compound  symmetry  method  remark  result
NaIn2UCl6  R3  r2SCAN+U  -  unit cell volume (hexagonal axes, 30 atoms) 942.6 Å³
IrCo2  P-3m1  LDA  not the ground state  unit cell volume 34.66 Å³; number of formula units Z 1; volume per atom 11.55 Å³
Zr2Pb  I4/mcm  PET-OMat-S (machine-learned potential)  -  volume of the conventional unit cell 288.1 Å³; number of atoms in the cell 12
intermetallic Hf4NiGa  P4/mcc  HSE06  -  cell volume 227.6 Å³; number of atoms in the cell 12
MgZn3S3Te  P3m1  PBEsol  -  unit cell volume 176.9 Å³; number of atoms in the cell 8; volume per atom 22.12 Å³
Ga16PN15  P3m1  r2SCANh  -  cell volume V 376.3 Å³; number of formula units Z 1
CrIrTe (chromium iridium telluride)  Cmcm  r2SCAN+rVV10  -  volume of the unit cell 241.0 Å³; number of formula units Z 4
ceria (CeO2)  Fm-3m  MACE-MPA-0 (machine-learned potential)  -  cell volume V (12 atoms) 162.9 Å³; volume per atom 13.58 Å³